Measurements on SrO (Fm-3m) find a shear modulus of 58.7 GPa (300 K, Hill average of single-crystal elastic constants), a Young's modulus of 146.9 GPa (240 K, Hill average of single-crystal elastic constants), a C11 of 173 GPa (NaCl type, single crystal, 298 K), a C12 of 43.5 GPa (cubic, single crystal, 300 K) and a C44 of 58 GPa. r2SCAN gives rock-salt SrO (Fm-3m) a Voigt–Reuss–Hill shear modulus of 59.95 GPa, a Young's modulus (Voigt–Reuss–Hill average) of 148.2 GPa, an elastic stiffness c11 of 185.0 GPa, an elastic stiffness c12 of 47.93 GPa and an elastic stiffness c44 of 54.81 GPa. MACE-MPA-0 (machine-learned potential) predicts that In2MnZr2S6 (C2/m) has a Voigt–Reuss–Hill shear modulus of 20.70 GPa, a Young's modulus (Voigt–Reuss–Hill average) of 49.69 GPa, a Poisson's ratio from the Hill-averaged bulk and shear moduli of 0.200, a longitudinal acoustic velocity (polycrystalline average) of 3.671 km s⁻¹, a polycrystalline shear wave velocity of 2.248 km s⁻¹ and a Debye temperature from elastic constants of 255.1 K. PET-OMAD-S (machine-learned potential) predicts that Heusler HfNi2Ga has a Voigt–Reuss–Hill shear modulus of 35.95 GPa, a Young's modulus (Voigt–Reuss–Hill average) of 100.4 GPa, an elastic stiffness c11 of 196.7 GPa, an elastic stiffness c12 of 144.5 GPa, an elastic stiffness c44 of 44.53 GPa and a Poisson's ratio from the Hill-averaged bulk and shear moduli of 0.397. MACE-MPA-0 (machine-learned potential) predicts that Ba2LaLuPd4P4 (C2/m) has a Voigt–Reuss–Hill shear modulus of 30.09 GPa, a Young's modulus (Voigt–Reuss–Hill average) of 80.26 GPa, a Γ-point frequency of the computational cell's topmost phonon branch of 281.5 1/cm, an E_mix (ref. BaLaPd2P2 and BaLuPd2P2, both P-3m1) of 9.792 meV atom⁻¹, a Poisson's ratio from the Hill-averaged bulk and shear moduli of 0.334 and a longitudinal acoustic velocity (polycrystalline average) of 4.113 km s⁻¹. MACE-MPA-0 (machine-learned potential) gives TeSe2O6 (P21/c) a Voigt–Reuss–Hill shear modulus of 16.79 GPa, a Young's modulus (Voigt–Reuss–Hill average) of 43.63 GPa, a Poisson's ratio from the Hill-averaged bulk and shear moduli of 0.299, a longitudinal acoustic velocity (polycrystalline average) of 3.797 km s⁻¹, a polycrystalline shear wave velocity of 2.031 km s⁻¹ and a Debye temperature from elastic constants of 261.2 K. EAM (force field) gives CuAg (P21/m) (remark: doubtful) a Voigt–Reuss–Hill shear modulus of 28.55 GPa, a Young's modulus (Voigt–Reuss–Hill average) of 79.06 GPa, a Poisson's ratio from the Hill-averaged bulk and shear moduli of 0.385, a longitudinal acoustic velocity (polycrystalline average) of 3.992 km s⁻¹, a polycrystalline shear wave velocity of 1.729 km s⁻¹ and a Debye temperature from elastic constants of 236.3 K. PET-MAD-S 1.6 (machine-learned potential) predicts that Pb3HgTe4 (P4/mmm) has a Voigt–Reuss–Hill shear modulus of 19.01 GPa, a Young's modulus (Voigt–Reuss–Hill average) of 49.10 GPa, an elastic stiffness c11 of 65.58 GPa, an elastic stiffness c12 of 39.55 GPa, an elastic stiffness c13 of 16.58 GPa and an elastic stiffness c33 of 77.25 GPa. SevenNet-0 (machine-learned potential) predicts that RuBi2O6 (C2/m) has a Voigt–Reuss–Hill shear modulus of 34.57 GPa, a Young's modulus (Voigt–Reuss–Hill average) of 90.65 GPa, a Poisson's ratio from the Hill-averaged bulk and shear moduli of 0.311, a longitudinal acoustic velocity (polycrystalline average) of 3.934 km s⁻¹, a polycrystalline shear wave velocity of 2.059 km s⁻¹ and a Debye temperature from elastic constants of 285.1 K. PET-OMat-S (machine-learned potential) predicts that TaSb (P213) has a Voigt–Reuss–Hill shear modulus of 50.73 GPa, a Young's modulus (Voigt–Reuss–Hill average) of 135.6 GPa, an elastic stiffness c11 of 195.9 GPa, an elastic stiffness c12 of 109.4 GPa, an elastic stiffness c44 of 56.41 GPa and a Poisson's ratio from the Hill-averaged bulk and shear moduli of 0.337. SevenNet-l3i5 (machine-learned potential) gives SrMgZnSi2 (I-4m2) a Voigt–Reuss–Hill shear modulus of 21.35 GPa, a Young's modulus (Voigt–Reuss–Hill average) of 56.28 GPa, an elastic stiffness c11 of 74.86 GPa, an elastic stiffness c12 of 28.81 GPa, an elastic stiffness c13 of 41.82 GPa and an elastic stiffness c33 of 98.77 GPa. PET-OMat-S (machine-learned potential) predicts that CaHfIr2Al (I-4m2) has a Voigt–Reuss–Hill shear modulus of 35.92 GPa, a Young's modulus (Voigt–Reuss–Hill average) of 97.94 GPa, an elastic stiffness c11 of 146.4 GPa, an elastic stiffness c12 of 101.7 GPa, an elastic stiffness c13 of 94.55 GPa and an elastic stiffness c33 of 211.5 GPa. SevenNet-l3i5 (machine-learned potential) gives Pt6Cu8SnPb (P-1) a Voigt–Reuss–Hill shear modulus of 35.01 GPa, a Young's modulus (Voigt–Reuss–Hill average) of 97.12 GPa, a Γ-point frequency of the computational cell's topmost phonon branch of 199.8 1/cm, an E_mix (ref. Pt3Cu4Sn and Pt3Cu4Pb, both C2/m) of 0.924 meV atom⁻¹, a Poisson's ratio from the Hill-averaged bulk and shear moduli of 0.387 and a longitudinal acoustic velocity (polycrystalline average) of 3.666 km s⁻¹.